Formula & Space group & Method & Result \\
\hline
TiPS & Immm & MS0 & volume of the unit cell (Z = 4) 185.9 Å³ \\
TaNbC2 & P-6 & PET-MAD-S 1.6 (machine-learned potential) & volume of the unit cell 147.1 Å³; number of atoms in the cell 12 \\
BiAlSeCl4 & I-4 & r2SCAN+rVV10 & volume of the unit cell 1587 Å³; number of formula units Z 8 \\
beta-BiKS$_{2}$ & - & HSE06+D3 & volume of the unit cell (hexagonal axes, 12 atoms) 308.9 Å³ \\
Nb2Cu3Ga & P63/mmc & r²SCAN & volume of the unit cell (12 atoms) 167.9 Å³ \\
Bi$_{2}$ScSbTe$_{6}$ & Pm & r2SCAN+D3(BJ) & volume of the unit cell (Z = 1) 333.7 Å³ \\
Eu$_{5}$B$_{3}$O$_{9}$Cl & C222$_{1}$ & r²SCAN & volume of the unit cell 1039 Å³; number of formula units Z 4 \\
Pb3SnO & Pm-3m & GGA-PBEsol & volume of the unit cell 124.8 Å³; number of formula units Z 1 \\
SnNiNa$_{2}$Te$_{4}$ & I$\bar{4}$ & GGA-PBEsol & volume of the unit cell (16 atoms) 475.3 Å³ \\
Li3Pt2 & R-3m & r²SCAN & volume of the unit cell (hexagonal axes, 15 atoms) 216.8 Å³ \\
AlGa$_{2}$InAs$_{4}$ & R3m & GFN1-xTB (tight binding) & volume of the unit cell (hexagonal axes) 571.4 Å³; number of formula units Z 3 \\
Ni$_{3}$O$_{4}$ & Cmmm & HSE & volume of the unit cell (14 atoms) 138.3 Å³ \\
TiNb$_{2}$SiC$_{4}$ & P3m1 & HSEsol+SOC & volume of the unit cell 100.4 Å³; number of atoms in the cell 8 \\
S$_{3}$Cl & C2/m & r2SCAN+D4 & volume of the unit cell (16 atoms) 425.9 Å³ \\
Cu$_{4}$Co$_{3}$ & I4mm & MEAM (force field) & volume of the unit cell 162.2 Å³; number of atoms in the cell 14; volume per atom 11.59 Å³ \\
Ga$_{8}$In$_{7}$MoSb$_{16}$ & I$\bar{4}$2m & r2SCAN+rVV10 & volume of the unit cell (64 atoms) 1996 Å³ \\